Task: estimate the r²SCAN result for Al1 N7 O2 Si5 Sr1 [P1, no. 1].
Answer: n for E ∥ (θ = 53° from z, φ = 87° from x) 1.875, n for E ∥ (θ = 52° from z, φ = −39° from x) 1.904 and n for E ∥ (θ = 60° from z, φ = −157° from x) 1.917

Q: What does r²SCAN and r²SCAN+rVV10 give for As1 Hg1 P1 [R3m, no. 160]?
A: The ordinary refractive index is 3.841 and the refractive index nc (E ∥ c) is 3.247.

Q: What does r²SCAN give for wurtzite BeSe [P63mc]?
A: The ordinary refractive index is 2.350 and the refractive index nc (E ∥ c) is 2.376.

Task: estimate the r²SCAN result for LT-zirconium(IV) molybdate.
Answer: n (E ∥ a) 1.893, n (E ∥ b) 1.829 and refractive index nc (E ∥ c) 1.861

Task: estimate the r²SCAN result for Mg2 N8 Si5 [Cc, no. 9].
Answer: n (E ∥ b) 1.952, n for E ∥ (θ = 13° from z, φ = 0° from x) 1.982 and n for E ∥ (θ = 77° from z, φ = 180° from x) 1.992

Q: What does r²SCAN give for ordered AgAlTe₁.₅Se₀.₅ [C2, no. 5]?
A: The n for E ∥ (θ = 78° from z, φ = 0° from x) is 2.668, the n for E ∥ (θ = 12° from z, φ = 180° from x) is 2.710 and the n (E ∥ b) is 2.710.